Computed values

At the r2SCAN+U level, β-Mn2V2O7 (C2/m) shows a cell volume of 279.6 Å³, a number of atoms in the cell of 22 and a volume per atom of 12.71 Å³.
At the r2SCAN level, Ti₂SnC MAX phase shows a cell volume (8 atoms) of 119.2 Å³.
At the r2SCAN level, Hg1 S2 Sr1 (No. 141) shows a cell volume of 401.8 Å³ and a number of atoms in the cell of 16.
At the HSE06 level, Al6 Pt5 (No. 71) shows a cell volume (22 atoms) of 330.8 Å³ and a volume per atom of 15.04 Å³.
According to HSE06, Mo2Ge3Te (Cm) has a cell volume of 212.4 Å³ and a number of formula units Z of 2.
At the optB86b-vdW level, F6 Nb3 S2 Se4 Si2 (No. 143) shows a cell volume (17 atoms) of 321.8 Å³ and a volume per atom of 18.93 Å³.
According to r2SCAN, La1 N1 Ni2 Si2 (No. 139) has a cell volume (Z = 2) of 172.6 Å³.
According to EAM (force field), Co2Ni2CuAl5 (P2/m) has a cell volume (Z = 1) of 132.8 Å³.
At the r2SCAN+rVV10 level, Cu1 Te2 Y1 (No. 156) shows a cell volume (4 atoms) of 111.0 Å³ and a volume per atom of 27.74 Å³.
At the GAM level, Cd3 Se4 Te1 Zn2 (No. 8) shows a cell volume of 598.7 Å³, a number of formula units Z of 2 and a volume per atom of 29.93 Å³.
According to SevenNet-0 (machine-learned potential), Au1 Ir1 Mg4 Rh2 (No. 166) has a cell volume (hexagonal axes) of 376.4 Å³ and a number of formula units Z of 3.
At the PBEsol level, Hf1 O12 Pb1 Si2 Zr2 (No. 5) shows a cell volume of 744.3 Å³ and a number of atoms in the cell of 36.
According to r2SCAN+D4, Ba1 K2 Si4 (No. 46) has a cell volume of 1693 Å³ and a number of formula units Z of 8.
At the PBEsol level, Au1 K4 Rb1 Sb2 (No. 166) shows a cell volume (hexagonal axes, 24 atoms) of 875.0 Å³.
According to r2SCAN+rVV10, La3OsI3 (I4132) has a cell volume (Z = 8) of 1963 Å³ and a volume per atom of 35.06 Å³.
According to SCAN, MgCrO4 (Cmcm) has a cell volume (24 atoms) of 286.0 Å³.
At the PET-OMat-S (machine-learned potential) level, In2 Zn1 Zr3 (No. 123) shows a cell volume (Z = 1) of 126.0 Å³.
According to CHGNet 0.3.0 (machine-learned potential), CsCl-type CsI has a cell volume of 102.2 Å³ and a number of atoms in the cell of 2.
At the optB88-vdW level, Cd1 Ga2 O6 Si1 (No. 146) shows a cell volume (hexagonal axes, 30 atoms) of 313.2 Å³.
According to PBEsol, O11 Sb2 Ti4 (No. 12) has a cell volume (34 atoms) of 407.1 Å³ and a volume per atom of 11.97 Å³.
At the PBEsol level, Ni1 Pt1 W2 (No. 47) shows a cell volume (Z = 1) of 56.47 Å³.
At the PBE level, δ-Al₃Ni₂ shows a cell volume of 69.41 Å³ and a number of formula units Z of 1.
At the HSE06 level, InGa5Sb6 (P3m1) shows a cell volume of 359.0 Å³ and a number of atoms in the cell of 12.
At the r2SCAN level, Y2PdSn (Amm2) shows a cell volume (Z = 2) of 201.4 Å³.
According to r2SCAN, Sr4SSe3 (P4/mmm) has a cell volume of 241.1 Å³, a number of formula units Z of 1 and a volume per atom of 30.14 Å³.
At the r2SCAN+rVV10 level, S5 Sb2 (No. 18) shows a cell volume (14 atoms) of 394.0 Å³.
At the r2SCAN level, Cl4 Ga2 Hg1 Pb1 (No. 12) shows a cell volume (Z = 2) of 449.8 Å³.
According to MACE-MPA-0 (machine-learned potential), Mg1 O6 Zn5 (No. 156) has a cell volume (12 atoms) of 148.5 Å³.
At the PBEsol level, PtAl (R-3m) shows a cell volume (hexagonal axes, 6 atoms) of 88.00 Å³.
At the HSE06 level, Ba3 Cu2 In1 O5 Sc1 Te2 (No. 107) shows a cell volume (Z = 2) of 530.0 Å³.
At the r2SCAN level, O7 Ta2 Zn2 (No. 2) shows a cell volume (Z = 1) of 137.1 Å³.
At the PBEsol level, As1 B1 Ga3 N3 (No. 156) shows a cell volume (Z = 1) of 96.03 Å³.